DFT (PBEsol) run on CaRu2S2O4 (C2) (remark: doubtful) finished: density of states within about 0.4 eV of the Fermi level = 0.599 states/eV per atom, highest zone-centre vibration of the computed cell = 588.9 cm⁻¹, largest spin moment on one atom = 0.701 μB
DFT (r2SCAN) run on ZnIr5Ti2B2 (P4/mbm) finished: mean Bader basin volume (Ti) = 9.2 Å³, mean Bader basin volume (Ir) = 17.4 Å³, mean Bader basin volume (Zn) = 9.7 Å³, mean Bader basin volume (B) = 6.0 Å³
r2SCAN+U run on CrSr2NaF8 (P21/c) finished: nearest neighbours (Cr–F) = 1.89 Å, nearest neighbours (Na–F) = 2.22 Å, nearest neighbours (Sr–F) = 2.40 Å
r2SCAN+rVV10 run on V2NiSe5 (Cmcm) finished: states at the Fermi level per eV per atom of its element (Ni 3d) = 0.21, states at the Fermi level per eV per atom of its element (V 3d) = 0.45, states at the Fermi level per eV per atom of its element (Se 4p) = 0.13
hybrid DFT (HSE06) run on Tb(HCO2)3 (R3m), n-type conduction finished: Seebeck coefficient at 900 K (doping 1e+18 per cm³) = -726 μV/K, Seebeck coefficient at 900 K (doping 1e+19 per cm³) = -527 μV/K, Seebeck coefficient at 900 K (doping 1e+20 per cm³) = -331 μV/K, Seebeck coefficient at 900 K (doping 1e+21 per cm³) = -152 μV/K
hybrid DFT (HSE06) run on Ga4GeSb2Se (I-42m) finished: calculated smallest direct gap = 0.633 eV, hole mass (harmonic mean over directions) = 0.102 m_e
DFT (r2SCAN) run on NiPt3Si4 (P21/m) finished: mean phonon frequency (Ni) = 177 cm-1, mean phonon frequency (Pt) = 115 cm-1, mean phonon frequency (Si) = 303 cm-1
hybrid DFT (HSE06) run on B8 MgTe, N-for-Te substitution (NTe) (remark: further charges may be stable) finished: transition level above valence band (+1/-1) = 0.03 eV, transition level below conduction band (+1/-1) = 1.48 eV
r2SCAN+rVV10 run on C3H5N13O2 (C2/c) finished: mean Bader basin volume (C) = 6.0 Å³, mean Bader basin volume (H) = 2.2 Å³, mean Bader basin volume (O) = 15.0 Å³, mean Bader basin volume (N) = 12.5 Å³
DFT (r2SCAN) run on Ga3RuY3 (C2/m) (remark: metallic, and in good metals electrons carry most of the heat) finished: bulk over shear modulus = 2.33, longitudinal sound speed = 4.53 km/s, transverse sound speed = 2.37 km/s, mean sound speed = 2.65 km/s, Debye temperature = 282 K, minimum lattice thermal conductivity = 0.66 W/(m K)
TPSS run on InAu6Sr2 (Fm-3m) (remark: doubtful) finished: density of states within about 0.2 eV of the Fermi level = 0.248 states/eV per atom
DFT (r2SCAN) run on La3PtSi3 (C2/m) finished: states at Fermi level with spin-orbit coupling = 0.40 per eV per atom, cohesive energy with spin-orbit coupling = 5.36 eV/atom
hybrid DFT (HSE06) run on UAcYO6 (P-31c) finished: calculated band gap = 4.02 eV
r2SCAN+rVV10 run on C5H4ClGeNOS (P21/c) finished: mean electron mass = 6.30 m_e
DFT (r2SCAN) run on RhInCa2O6 (P21/c), (010) surface, outermost layer O, subsurface O and Ca finished: tensile surface stress averaged over directions = -0.1 N/m
PBEsol+DMFT run on Pd7Ag (Fm-3m) finished: largest lasting moment of a d shell in the paramagnet = 0.128 μB, largest instantaneous moment of a d shell = 0.722 μB, mass enhancement of the quasiparticles = 1.257